When LaZn [Pnma] is calculated with r2SCAN, the reflectance (450 nm) is 60 %, the reflectance (550 nm) is 66 %, the reflectance (633 nm) is 64 % and the reflectance (650 nm) is 63 %.